Calculated properties

We ran DD-r2SCANH with spin-orbit coupling on CuCdAlS3 in Cm and found that its Eg^dir − Eg (DD-r2SCANH) is 0.00 eV.
When Zn2BeO3 in Imm2 is calculated with DD-r2SCANH with spin-orbit coupling, the Eg^dir − Eg (DD-r2SCANH) is 0.00 eV.
When Ca4TeSe3 in R3m is calculated with DD-r2SCANH with spin-orbit coupling, the Eg^dir − Eg (DD-r2SCANH) is 0.00 eV.
We ran DD-r2SCANH with spin-orbit coupling on La2Zr2O7 in C2/m and found that its Eg^dir − Eg (DD-r2SCANH) is 0.10 eV.
We ran DD-r2SCANH on CaMg3O4 in Pm-3m and found that its Eg^dir − Eg (DD-r2SCANH) is 0.00 eV.
When KLaSe2 in R-3m is calculated with DD-r2SCANH with spin-orbit coupling, the Eg^dir − Eg (DD-r2SCANH) is 0.44 eV.
When PbSi2O6 in C2/c is calculated with DD-r2SCANH with spin-orbit coupling, the Eg^dir − Eg (DD-r2SCANH) is 0.13 eV.
We ran DD-r2SCANH with spin-orbit coupling on LaAuO2 in R-3m and found that its Eg^dir − Eg (DD-r2SCANH) is 0.03 eV.
We ran DD-r2SCANH on CaCo2SiO6 in C2/m and found that its Eg^dir − Eg (DD-r2SCANH) is 0.09 eV.